First-principles data

formula; space group; method; remark; result
MgZnSn2Se3Te; Cm; HSE12s; -; "volume of the conventional unit cell (16 atoms) 448.2 Å³; volume per atom 28.01 Å³"
PbSn2ZnSe2S2; P1; GGA-PBEsol; -; "volume of the conventional unit cell 204.6 Å³; number of formula units Z 1"
Mo₃Al₂Li₅O₁₀; Cmc2₁; r2SCAN+U; -; "volume of the conventional unit cell 739.2 Å³; number of atoms in the cell 80"
PtW₃S₈; P6̄m2; PBE+D3(BJ); -; "volume of the conventional unit cell 211.7 Å³; number of atoms in the cell 12"
Ti₄RbGeO₂Te₂; P4/mmm; r²SCAN; -; "volume of the conventional unit cell 201.8 Å³; number of formula units Z 1"
SnCoFeCr; F4̄3m; HISS; doubtful; "volume of the conventional unit cell 261.3 Å³; number of formula units Z 4"
TiHfSe₄; P3̄m1; rev-vdW-DF2; -; "volume of the conventional unit cell 138.8 Å³; number of formula units Z 1"
SnPbZnMgS₄; P2/m; r²SCAN; -; "volume of the conventional unit cell (Z = 1) 169.4 Å³; volume per atom 21.17 Å³"
V₂SiC; P4/mmm; r²SCAN; -; volume of the conventional unit cell (4 atoms) 46.59 Å³
VCoNiNaO₆; C2; r2SCAN+U; -; "volume of the conventional unit cell (40 atoms) 481.6 Å³; volume per atom 12.04 Å³"
Ru₂PbCaO₆; I4̄2m; MACE-MPA-0 (machine-learned potential); -; "volume of the conventional unit cell 246.9 Å³; number of formula units Z 2; volume per atom 12.35 Å³"
HfSn3S8; P-3m1; r2SCAN+rVV10; -; "volume of the conventional unit cell 276.4 Å³; number of formula units Z 1"
B20 cobalt monosilicide; -; rev-vdW-DF2; -; "volume of the conventional unit cell 86.26 Å³; number of atoms in the cell 8"
InGa2AlSb2As2; Amm2; HSE; -; "volume of the conventional unit cell 436.2 Å³; number of formula units Z 2"
IrBaCl₆; R3̄m; GGA-PBEsol; -; "volume of the conventional unit cell (hexagonal axes) 588.5 Å³; number of formula units Z 3"
Sn₃Ge₅; R3; GFN1-xTB (tight binding); -; "volume of the conventional unit cell (hexagonal axes) 573.3 Å³; number of atoms in the cell 24"